Simulation summary

Crystal	Space group	Theory	Result
La2 N1 Ni1	Cmcm, #63	r2SCAN	first-neighbor distance r(Ni–Ni) 2.43 Å; minimum lanthanum–nitrogen bond distance d_min 2.47 Å
H2 Mn3 O16 P4 Pb2	P2_1/c, #14	r²SCAN+U	minimum hydrogen–oxygen bond distance d_min 1.05 Å; minimum phosphorus–oxygen bond distance d_min 1.52 Å; minimum manganese–oxygen bond distance d_min 2.10 Å; minimum lead–oxygen bond distance d_min 2.49 Å
Nb2 S4 Se2 Ti1	R3m, #160	r²SCAN+rVV10	minimum niobium–sulfur bond distance d_min 2.49 Å; minimum titanium–selenium bond distance d_min 2.54 Å
In1 La2 Pt2	P4/mbm, #127	r2SCAN	first-neighbor distance r(Pt–Pt) 2.92 Å; minimum lanthanum–platinum bond distance d_min 2.95 Å; minimum platinum–indium bond distance d_min 3.11 Å